Computed values

Within MACE-MPA-0 (machine-learned potential), Ru5Ga in Cmmm is found to have a cell volume V of 170.0 Å³, a number of formula units Z of 2 and a volume per atom of 14.17 Å³. LaRhSi in #198 was studied in DFT-r2SCAN, where its unit cell volume equals 261.2 Å³, its number of formula units Z equals 4 and its volume per atom equals 21.77 Å³.